formula	space group	method	result
Rb2CuAsO4	P2_1/m, monoclinic	DFT-r2SCAN	energy above the convex hull 1 meV atom⁻¹; cohesive energy 4.02 eV atom⁻¹; calculated density 4.11 g/cc
TlBiF4 (thallium bismuth fluoride)	P2_1/m, monoclinic	DFT-r2SCAN	energy above the convex hull 0.0 meV atom⁻¹; cohesive energy 3.70 eV atom⁻¹; calculated density 8.29 g/cc; energy of formation including the spin-orbit interaction -2.257 eV atom⁻¹